Na2SmBiSe4 (P2/m, #10) by r2SCAN+rVV10 => mean electron mass 0.31 electron masses